## RbGaS$_2$ (No. 15)
r2SCAN with spin–orbit coupling results
valence spin splitting: 0.00 meV
valence spin splitting coefficient α: 0.00 eV Å
conduction spin splitting: 0.00 meV
conduction spin splitting coefficient α: 0.00 eV Å

## Ti$_5$Ni$_5$Ge$_6$ (No. 6), neutral germanium-on-nickel antisite (site 2 of 4), 32-site supercell, all Δμ = 0 relative to the elemental phases
LDA results
remark: doubtful: it includes the strain energy of another functional's geometry
formation energy: -0.15 eV